First-principles data

crystal  symmetry  functional  cell volume (Z = 2) [Å³]
GeTi  P63/mmc, no. 194  GGA-PBEsol  84.65